Calculated properties

With r2SCAN, we obtain for TiHf3Sb2As2 (P3m1, trigonal) a field gradient Vzz (Ti) of -1.45 ×10²¹ V/m², a field gradient's asymmetry (Ti) of 0.00, a quadrupole coupling size (Ti) of 8.65 MHz and a highest NQR line (Ti) of 1.85 MHz.
Calculations on C3H10Cu2N14 (P-1, triclinic) with r²SCAN+rVV10 yield an elastic constant (C11) of 27.6 GPa, an elastic constant (C12) of 13.6 GPa, an elastic constant (C13) of 12.4 GPa, an elastic constant (C22) of 27.6 GPa, an elastic constant (C23) of 12.0 GPa and an elastic constant (C33) of 30.2 GPa.
Calculations on Ba2Pt (R-3m) with r²SCAN+rVV10 yield a barrier to sliding of 0.81 meV/Å² and a barrier to sliding, at the harder gap if there are two of 0.81 meV/Å².
With optB86b-vdW, we obtain for AgCu3InMg (R3m, rhombohedral) a density of states within about 0.2 eV of the Fermi level of 0.423 states/eV per atom.
With r2SCAN, we obtain for Sc5YSe6 (C2/m, monoclinic) an interband ε2 (3 eV) of 1.1 and an interband ε2 (5 eV) of 7.6.
With r2SCAN, we obtain for BiCa2SrN3 (C2/m, monoclinic) a formation energy of -0.81 eV/atom.
With r2SCAN, we obtain for W4Ta5Ti (P4/mmm, tetragonal) a sizes of spin moments (with spin-orbit coupling, Ti) of 0.75 μB.
Calculations on AgRu2Hf3 (P4/mmm, tetragonal) with r2SCAN yield a resistivity times mean free path along worst axis of 27.4 ×10⁻¹⁶ Ω m².
With HSE03, we obtain for Ir2LaB2N (I4/mmm, tetragonal) (-0.8% uniaxial strain parallel to [001]) a density of states within about 0.2 eV of the Fermi level of 0.108 states/eV per atom, an energy relative to the unstrained cell of 0.715 meV/atom and a uniaxial stress, positive in tension of -1.972 GPa.
With r2SCAN, we obtain for Ga2ZrMg (P4/mmm, tetragonal) a bulk modulus of 93 GPa.
With r²SCAN with HSE06 band edges, we obtain for a vanadium substitutional on copper in 3R-copper indium oxide (remark: further charges may be stable) a zero phonon line (electron capture at charge +2) of 1.17 eV, a relaxation energy (electron capture at charge +2) of 0.34 eV, a mean phonon energy (electron capture at charge +2) of 53 meV, a lower bound on the Huang Rhys factor (electron capture at charge +2) of 6.4, a classical barrier to nonradiative capture (electron capture at charge +2) of 0.52 eV and an emission peak if radiative (electron capture at charge +2) of 0.84 eV.
Calculations on Ti6CN (P-31c) with r2SCAN yield a plasma energy of 1.8 eV, a root mean square Fermi speed of 0.14 ×10⁶ m/s, a coupling weighted logarithmic mean phonon energy of 22 meV, a coupling weighted root mean square phonon energy of 31 meV, a lambda times mean square phonon energy of 780 meV² and a phonon energy below which half of lambda lies of 22 meV.
Calculations on GaAs (110) grown on AlInAs2 (100) [zincblende (110)] with r²SCAN+rVV10 (remark: not checked against measurements) yield a valence offset (film less substrate) of 0.14 eV and a conduction offset (film less substrate) of -0.07 eV.
With PBEsol, we obtain for LaYRu2Ge2Si4 (Amm2) a density of states within about 0.2 eV of the Fermi level of 0.369 states/eV per atom.
Calculations on Ga2ZnGeO6 (P-6m2, hexagonal) with r2SCAN yield a density of 5.727 g/cm³, a mean distance to the nearest neighbour of 1.876 Å, a lattice constant a of 3.187 Å, a lattice constant c of 12.31 Å and a mean distance from the Ga site to its 6 nearest neighbours of 2.089 Å.
With PBEsol, we obtain for Ta3Nb4Fe (P4/mmm) (spins alternating (001) planes) (remark: doubtful: differences from other cells or methods may come from unequal k-meshes, smearings or other settings) a lattice constant a of 3.211 Å, a lattice constant c of 12.91 Å, a density of 12.10 g/cm³ and a mean distance to the nearest neighbour of 2.764 Å.
With r²SCAN+rVV10, we obtain for a film of InAs (111)A on Bi2GeTe4 (0001) a work of separation of 0.420 J/m², a shortest distance across of 2.55 Å and an interface dipole of 0.158 eV.
Calculations on IrNiP (F-43m, cubic) with r2SCAN yield a shear modulus of 68.6 GPa, a Young's modulus of 189 GPa, a Poisson ratio of 0.37, a density of 12 g/cm³, a hydrostatic bulk modulus of 251 GPa and a universal anisotropy index of 0.00.
Calculations on In4NPAs2 (P3m1) (at 2 GPa) with PBEsol yield a density of states within about 0.2 eV of the Fermi level of 0.105 states/eV per atom.
Calculations on Co2Hf6N (P2_1/c, monoclinic) with r2SCAN yield a states at the Fermi level of 0.79 per eV per atom.
With r2SCAN, we obtain for barium pyroborate (Ba2B2O5) (P2_1/c, monoclinic) a shear modulus of 21 GPa and a Young's modulus of 58 GPa.
Calculations on Ir3Y5 (P6_3/mcm, hexagonal) with r2SCAN yield a width of hyperbolic range of 0.00 eV and a mean interband ε2 from 800 to 2500 nm of 44.
With r²SCAN+rVV10, we obtain for the (10-10) surface of CaAgSb (P63mc) (ending in half a plane of Ca over AgSb) an empty surface states below conduction bottom of 0.10 eV and a tensile surface stress averaged over directions of -1.0 N/m.
Calculations on C30H32Cl2Cu2N6O2S2 (C2/m) with r²SCAN+rVV10 yield a hole density of states mass of 11 m_e, an effective density of valence states at 300 K of 9e+20 per cm³ and a distance to the next valence band of 0.04 eV.